Simulation summary

Task: estimate the DFT-LDA result for double perovskite strontium magnesium tungstate (No. 87).
Answer: volume of the conventional unit cell 238.8 Å³ and number of formula units Z 2

Q: What does AM05 give for L11 CuPt (R-3m)?
A: The volume of the conventional unit cell (hexagonal axes) is 79.86 Å³ and the number of atoms in the cell is 6.

Task: estimate the DFT (PBEsol) result for AlSc2 (No. 194).
Answer: volume of the conventional unit cell (6 atoms) 124.2 Å³

Q: What does r2SCAN meta-GGA give for AlHfZr4N6 (No. 12)?
A: The volume of the conventional unit cell (24 atoms) is 308.5 Å³.

Q: What does TPSS give for MoNbV2Si4 (No. 25)?
A: The volume of the conventional unit cell is 112.8 Å³ and the number of formula units Z is 1.

Q: What does HSE06 hybrid DFT give for BiScO4 (No. 65)?
A: The volume of the conventional unit cell is 152.8 Å³, the number of formula units Z is 2 and the volume per atom is 12.73 Å³.

Task: estimate the r2SCAN meta-GGA result for BeAu4Cs2 (No. 216).
Answer: volume of the conventional unit cell 788.2 Å³, number of formula units Z 4 and volume per atom 28.15 Å³

Task: estimate the BEEF-vdW result for Sn9Ge3Si8 (C2).
Answer: volume of the conventional unit cell (40 atoms) 1120 Å³